{"compound": "C₁₄H₁₀O₆U", "space_group": "C2/m", "method": "r2SCAN+rVV10", "C 2p orbital occupancy per atom": 2.7, "C 2p-band center vs. VBM (occupied states) [eV]": -4.27, "O 2p orbital occupancy per atom": 4.5, "O 2p-band center vs. VBM (occupied states) [eV]": -3.34}
{"compound": "Y3PdPtAgIn3", "space_group": "P-6", "method": "r²SCAN", "Ag 4d orbital occupancy per atom": 9.7, "band center ε_4d − E_F of occupied Ag states [eV]": -5.53, "In 5s orbital occupancy per atom": 1.2, "band center ε_5s − E_F of occupied In states [eV]": -5.86, "In 5p orbital occupancy per atom": 2.4, "band center ε_5p − E_F of occupied In states [eV]": -2.41}
{"compound": "Pd₆PtBi intermetallic", "space_group": "P4/mmm", "method": "r²SCAN", "Bi 6p orbital occupancy per atom": 2.9, "band center ε_6p − E_F of occupied Bi states [eV]": -4.58}
{"compound": "lanthanum yttrium niobium oxide La₇Y₅Nb₄O₂₈", "space_group": "Pm", "method": "r²SCAN", "Nb 4d orbital occupancy per atom": 2.5, "Nb 4d-band center vs. VBM (occupied states) [eV]": -3.56, "O 2p orbital occupancy per atom": 4.8, "O 2p-band center vs. VBM (occupied states) [eV]": -1.79}
{"compound": "Pd₂GeSi", "space_group": "Pmn2₁", "method": "r²SCAN", "Si 3p orbital occupancy per atom": 2.6, "band center ε_3p − E_F of occupied Si states [eV]": -4.33}
{"compound": "La₂ScGa intermetallic", "space_group": "P2₁/m", "method": "r²SCAN", "La 5d orbital occupancy per atom": 2.4, "band center ε_5d − E_F of occupied La states [eV]": -1.29, "La 4f orbital occupancy per atom": 0.1, "band center ε_4f − E_F of occupied La states [eV]": -0.81, "Sc 3d orbital occupancy per atom": 1.6, "band center ε_3d − E_F of occupied Sc states [eV]": -0.96}
{"compound": "Sr₆YCr(BO₃)₆", "space_group": "R3̄", "method": "r2SCAN+U", "Y 4d orbital occupancy per atom": 1.1, "Y 4d-band center vs. VBM (occupied states) [eV]": -3.57, "Cr 3d orbital occupancy per atom": 4.1, "Cr 3d-band center vs. VBM (occupied states) [eV]": -1.95, "B 2p orbital occupancy per atom": 1.0, "B 2p-band center vs. VBM (occupied states) [eV]": -4.54}
{"compound": "La₂CdIn₅ intermetallic", "space_group": "I4/mmm", "method": "r²SCAN", "In 5s orbital occupancy per atom": 1.2, "band center ε_5s − E_F of occupied In states [eV]": -5.15, "In 5p orbital occupancy per atom": 1.9, "band center ε_5p − E_F of occupied In states [eV]": -2.37}
{"compound": "titanium palladium platinum germanide Ti₂PdPtGe₂", "space_group": "Pm", "method": "r²SCAN", "Ge 4s orbital occupancy per atom": 1.5, "Ge 4s-band center vs. VBM (occupied states) [eV]": -8.71, "Ge 4p orbital occupancy per atom": 3.2, "Ge 4p-band center vs. VBM (occupied states) [eV]": -2.86}
{"compound": "NaInMo2O8", "space_group": "P-1", "method": "r²SCAN", "O 2p orbital occupancy per atom": 4.8, "O 2p-band center vs. VBM (occupied states) [eV]": -1.71}
{"compound": "Ba₈PN₃Br₄", "space_group": "R3̄m", "method": "r2SCAN+rVV10", "Ba 5p orbital occupancy per atom": 6.0, "Ba 5p-band center vs. VBM (occupied states) [eV]": -12.76, "P 3p orbital occupancy per atom": 4.8, "P 3p-band center vs. VBM (occupied states) [eV]": -0.79, "N 2p orbital occupancy per atom": 4.8, "N 2p-band center vs. VBM (occupied states) [eV]": -0.41}
{"compound": "C17H11BrN2", "space_group": "P-1", "method": "r2SCAN+rVV10", "C 2p orbital occupancy per atom": 2.7, "C 2p-band center vs. VBM (occupied states) [eV]": -5.26, "H 1s orbital occupancy per atom": 0.7, "H 1s-band center vs. VBM (occupied states) [eV]": -6.49, "N 2p orbital occupancy per atom": 3.4, "N 2p-band center vs. VBM (occupied states) [eV]": -5.00}
{"compound": "francium europium bromide Fr₂EuBr₄", "space_group": "I4/mmm", "method": "r2SCAN+rVV10", "Eu 5d orbital occupancy per atom": 1.2, "Eu 4f orbital occupancy per atom": 7.0, "Eu 4f-band center vs. VBM (occupied states) [eV]": -0.09, "Br 4p orbital occupancy per atom": 5.6, "Br 4p-band center vs. VBM (occupied states) [eV]": -4.52}
{"compound": "Ba2ZnHfS5", "space_group": "Cmc21", "method": "r2SCAN+rVV10", "Ba 5p orbital occupancy per atom": 6.0, "Ba 5p-band center vs. VBM (occupied states) [eV]": -11.86, "Zn 3d orbital occupancy per atom": 10, "Zn 3d-band center vs. VBM (occupied states) [eV]": -6.00, "Hf 5d orbital occupancy per atom": 2.6, "S 3p orbital occupancy per atom": 5.1}
{"compound": "C13H9NO2", "space_group": "P21", "method": "r2SCAN+rVV10", "N 2p orbital occupancy per atom": 4.1, "N 2p-band center vs. VBM (occupied states) [eV]": -5.63}
{"compound": "K₁₄Cd₉Tl₂₁ intermetallic", "space_group": "P6̄2m", "method": "r²SCAN", "K 3p orbital occupancy per atom": 6.0, "band center ε_3p − E_F of occupied K states [eV]": -15.75, "Cd 4d orbital occupancy per atom": 10, "band center ε_4d − E_F of occupied Cd states [eV]": -9.17, "Tl 6s orbital occupancy per atom": 1.6, "band center ε_6s − E_F of occupied Tl states [eV]": -6.25}
{"compound": "Sc₄PS₃", "space_group": "I4/mmm", "method": "r²SCAN", "Sc 3d orbital occupancy per atom": 1.9, "band center ε_3d − E_F of occupied Sc states [eV]": -3.64, "P 3p orbital occupancy per atom": 4.1, "band center ε_3p − E_F of occupied P states [eV]": -3.73, "S 3p orbital occupancy per atom": 4.8, "band center ε_3p − E_F of occupied S states [eV]": -5.51}
{"compound": "barium yttrium niobium oxide Ba₄YNb₃O₁₂", "space_group": "Im3̄m", "method": "r²SCAN", "Ba 5p orbital occupancy per atom": 5.9, "band center ε_5p − E_F of occupied Ba states [eV]": -13.99, "Y 4d orbital occupancy per atom": 1.3, "band center ε_4d − E_F of occupied Y states [eV]": -5.64, "Nb 4d orbital occupancy per atom": 2.8, "band center ε_4d − E_F of occupied Nb states [eV]": -5.67}
{"compound": "C₄H₁₆Br₃CeO₄", "space_group": "P1̄", "method": "r2SCAN+rVV10", "C 2p orbital occupancy per atom": 3.0, "C 2p-band center vs. VBM (occupied states) [eV]": -6.82, "O 2p orbital occupancy per atom": 4.4, "O 2p-band center vs. VBM (occupied states) [eV]": -6.05, "Br 4p orbital occupancy per atom": 5.5, "Br 4p-band center vs. VBM (occupied states) [eV]": -2.80}
{"compound": "Rh₂PtBi₄ intermetallic", "space_group": "Fdd2", "method": "r²SCAN", "Rh 4d orbital occupancy per atom": 8.5, "band center ε_4d − E_F of occupied Rh states [eV]": -2.44, "Pt 5d orbital occupancy per atom": 9.0, "band center ε_5d − E_F of occupied Pt states [eV]": -3.63, "Bi 6s orbital occupancy per atom": 1.8, "band center ε_6s − E_F of occupied Bi states [eV]": -11.25}
{"compound": "magnesium bismuth antimonide Mg₃BiSb", "space_group": "P1̄", "method": "r2SCAN+rVV10", "Sb 5p orbital occupancy per atom": 4.9, "Sb 5p-band center vs. VBM (occupied states) [eV]": -2.26}
{"compound": "La₂Zn₄In₃Ga intermetallic", "space_group": "P4̄m2", "method": "r²SCAN", "In 5s orbital occupancy per atom": 1.3, "band center ε_5s − E_F of occupied In states [eV]": -5.92, "In 5p orbital occupancy per atom": 2.8, "band center ε_5p − E_F of occupied In states [eV]": -2.52, "Ga 4s orbital occupancy per atom": 1.3, "band center ε_4s − E_F of occupied Ga states [eV]": -6.16}
{"compound": "rhodium vanadium silicide Rh₂VSi", "space_group": "I4/mmm", "method": "r²SCAN", "Rh 4d orbital occupancy per atom": 8.3, "band center ε_4d − E_F of occupied Rh states [eV]": -3.45, "V 3d orbital occupancy per atom": 3.8, "band center ε_3d − E_F of occupied V states [eV]": -2.28, "Si 3p orbital occupancy per atom": 2.9, "band center ε_3p − E_F of occupied Si states [eV]": -4.65}
{"compound": "SrCaRhP", "space_group": "Amm2", "method": "r²SCAN", "Rh 4d orbital occupancy per atom": 8.9, "band center ε_4d − E_F of occupied Rh states [eV]": -2.23, "P 3p orbital occupancy per atom": 4.4, "band center ε_3p − E_F of occupied P states [eV]": -3.32}